Formula & Case & Theory & Result \\
\hline
Mg1 O1 & Nb dopant on a Mg site (NbMg), 6.25% Nb-doped & HSE06 & lattice parameter along the a axis 4.236 Å; average nearest-neighbor distance at the 6-coordinate dopant site 2.216 Å; ΔV/V (per-atom volumes) 2.518 % \\
hexagonal La2O3 & O vacancy paired with a Ge dopant on a La site (VO–GeLa) & HSE06 & binding energy Eb (Fermi level at the host's own trapped hole's level, positive = bound) 0.40 eV; binding energy Eb (Fermi level in the middle of the gap, positive = bound) 0.40 eV; binding energy Eb (Fermi level at the conduction band minimum, positive = bound) 1.01 eV; binding energy Eb (neutral pair from neutral constituents, positive = bound) 2.24 eV \\